DFT results

triclinic C24H16Cl2Cu2N2O2 (P-1, No. 2) by r²SCAN+rVV10 → bulk elastic modulus 19 GPa